DFT (r2SCAN) run on BaVSnF6 [P1], neutral Sn(i) center, 27-site supercell (remark: doubtful) finished: computed widest gap in the density of states around EF = 0.506 eV
DFT (LDA) run on MgCd2Zn2O5 [Cm], Ga substituting for Cd (site 1 of 2), 1 in 10 finished: computed widest gap in the density of states around EF = 0.402 eV, computed HOMO-LUMO gap = 0.000 eV
HISS run on Sn2Pt3SSe9 [P3m1], neutral Se(Pt) center (site 1 of 3), 45-site supercell finished: computed widest gap in the density of states around EF = 0.287 eV, computed HOMO-LUMO gap = 0.287 eV
ωB97X run on Tl2ZrBr6 [C2/m], Pb substituting for Tl, 1 in 8 (remark: doubtful) finished: computed widest gap in the density of states around EF = 5.401 eV, computed HOMO-LUMO gap = 5.401 eV